Simulation summary

[r2SCAN meta-GGA] Ti2TaNbRu4 [No. 123]: cell volume (8 atoms) = 121.1 Å³